First-principles data

YAlIrO6 (P-31c), at 600 K by r2SCAN => intragrain lattice thermal conductivity along a for a grain size of 100 nm 3.6 W/(m·K), lattice thermal conductivity along the b axis within a single 100 nm grain 3.6 W/(m·K), c-axis lattice thermal conductivity of a single 100 nm grain 2.7 W/(m·K)
NaBa3NbO6 (No. 167), at 600 K by r2SCAN => intragrain lattice thermal conductivity along a for a grain size of 100 nm 1.4 W/(m·K), lattice thermal conductivity along the b axis within a single 100 nm grain 1.4 W/(m·K), c-axis lattice thermal conductivity of a single 100 nm grain 1.6 W/(m·K)